Simulation summary

Cs$_{2}$SrSn$_{2}$Se$_{4}$ (space group C2/m) | r2SCAN+rVV10 | unit cell volume: 618.1 Å³ | number of formula units Z: 2
Ga2AlB2P5 (space group R3m) | vdW-DF-cx | unit cell volume (hexagonal axes, 30 atoms): 512.7 Å³ | volume per atom: 17.09 Å³
Na2B2O5 (space group C2) | r2SCAN+rVV10 | unit cell volume (18 atoms): 164.0 Å³ | volume per atom: 9.110 Å³
Pb$_{3}$SnSSe$_{3}$ (space group Cm) | HSE06 hybrid DFT | unit cell volume (Z = 2): 453.5 Å³
CaF2-type platinum dialuminide | TPSS | unit cell volume: 207.8 Å³ | number of atoms in the cell: 12 | volume per atom: 17.32 Å³
TaZrSi$_{2}$ (space group R$\bar{3}$m) | DFT (PBEsol) | unit cell volume (hexagonal axes, 12 atoms): 212.8 Å³
Sn$_{5}$Ge$_{3}$ (space group Cm) | DFT (PBEsol) | unit cell volume: 479.2 Å³ | number of atoms in the cell: 16
In$_{3}$AlN$_{2}$As$_{2}$ (space group Cm) | PET-MAD-S 1.6 (machine-learned potential) | unit cell volume: 316.4 Å³ | number of formula units Z: 2 | volume per atom: 19.77 Å³
NbRe (space group Cmmm) | r2SCAN meta-GGA | unit cell volume: 64.49 Å³ | number of atoms in the cell: 4
CaRuAl$_{2}$ (space group P4/mmm) | WC | unit cell volume (Z = 1): 71.87 Å³
Pa2GeS (space group P63/mmc) | r2SCAN meta-GGA | unit cell volume (8 atoms): 185.2 Å³
Mg$_{4}$Sc$_{6}$HfZr (space group I4/mmm) | DFT-LDA | unit cell volume (24 atoms): 524.7 Å³ | volume per atom: 21.86 Å³
LiGdOSe (space group R$\bar{3}$m) | r2SCAN meta-GGA | unit cell volume (hexagonal axes, Z = 6): 422.4 Å³ | volume per atom: 17.60 Å³
GdNi$_{2}$Ga (space group Pmma) | r2SCAN meta-GGA | unit cell volume (8 atoms): 130.1 Å³
CoAsO$_{4}$ (space group I4$_{1}$md) | r2SCAN+U | unit cell volume (Z = 4): 214.6 Å³
AlB2-type TiB2 (space group P6/mmm) | DFT (PBE) | unit cell volume: 25.69 Å³ | number of atoms in the cell: 3
MgS2 (space group Pa-3) | PET-OMAD-S (machine-learned potential) | unit cell volume: 223.2 Å³ | number of atoms in the cell: 12
Sr$_{2}$CaNAs (space group P4/mmm) | DFT (PBEsol) | unit cell volume (5 atoms): 120.2 Å³ | volume per atom: 24.05 Å³
CaAgAuGa$_{2}$ (space group Imm2) | r2SCAN meta-GGA | unit cell volume (10 atoms): 205.3 Å³ | volume per atom: 20.53 Å³
Zr$_{2}$GeC (space group R3m) | HISS | unit cell volume (hexagonal axes, 12 atoms): 196.1 Å³ | volume per atom: 16.34 Å³
V$_{3}$Al (space group P4/mmm) | r2SCAN meta-GGA | unit cell volume (Z = 1): 55.09 Å³
Hf$_{2}$MnFe (space group P4/mmm) | r2SCAN meta-GGA | unit cell volume: 65.36 Å³ | number of formula units Z: 1
InReS$_{3}$ (space group R3) | r2SCAN+rVV10 | unit cell volume (hexagonal axes): 2218 Å³ | number of formula units Z: 18
Cs$_{2}$CdHgCl$_{6}$ (space group Fm$\bar{3}$m) | PET-OMat-S (machine-learned potential) | unit cell volume (40 atoms): 1238 Å³ | volume per atom: 30.95 Å³
CuAg$_{3}$N$_{4}$C$_{4}$O$_{4}$ (space group P$\bar{1}$) | rev-vdW-DF2 | unit cell volume: 241.5 Å³ | number of atoms in the cell: 16
SrSnO$_{2}$ (space group P2$_{1}$/c) | r2SCAN meta-GGA | unit cell volume (Z = 4): 297.4 Å³ | volume per atom: 18.59 Å³
Cu$_{2}$BiSbS$_{2}$F$_{4}$ (space group Amm2) | HSE06 hybrid DFT | unit cell volume: 359.4 Å³ | number of atoms in the cell: 20
Ga2AsSb (space group P3m1) | DFT (PBEsol) | unit cell volume (4 atoms): 102.5 Å³
InAl$_{3}$As$_{4}$ (space group Cm) | HSE06 hybrid DFT | unit cell volume (16 atoms): 387.0 Å³
Pb$_{4}$GeS$_{4}$Se (space group R3m) | r2SCAN+rVV10 | unit cell volume (hexagonal axes): 762.4 Å³ | number of formula units Z: 3
RbAlTiO4 (space group Pna21) | r2SCAN meta-GGA | unit cell volume: 477.1 Å³ | number of formula units Z: 4
LaRhTe (space group Pnma) | r2SCAN meta-GGA | unit cell volume: 298.7 Å³ | number of formula units Z: 4 | volume per atom: 24.89 Å³